Simulation summary

- nickel niobate (P4_2/mnm): r2SCAN cell volume 202.7 Å³, number of formula units Z 2
- Pb3SeOI2 (Cm): HSE06 volume of the conventional unit cell 498.1 Å³, number of formula units Z 2
- sodium (Im-3m): PET-MAD-S 1.6 (machine-learned potential) conventional cell volume 75.27 Å³, number of atoms in the cell 2
- KLaRuO4 (I4mm): revPBE unit cell volume 197.3 Å³, number of formula units Z 2, volume per atom 14.09 Å³
- CaMg2Zn9 (R-3m): r2SCAN volume of the conventional unit cell (hexagonal axes, Z = 3) 592.6 Å³
- BaSrAu2Sn (C2): r2SCAN cell volume 290.1 Å³, number of atoms in the cell 10, volume per atom 29.01 Å³
- Ga4Al2P5Sb (Pm): PBEsol conventional cell volume 258.1 Å³, number of formula units Z 1
- iridium (R-3m): PBEsol unit cell volume (hexagonal axes) 126.8 Å³, number of atoms in the cell 9, volume per atom 14.09 Å³
- yttrium oxychloride (P4/nmm): SCAN volume of the conventional unit cell 100.5 Å³, number of atoms in the cell 6
- Li2Ca6N9 (P-3m1): PBE cell volume 246.8 Å³, number of formula units Z 1, volume per atom 14.52 Å³
- Ti4GaC2Sb (P-6m2): r2SCAN conventional cell volume 114.1 Å³, number of formula units Z 1
- CsCl-type cesium iodide (Pm-3m): PBEsol unit cell volume 91.58 Å³, number of atoms in the cell 2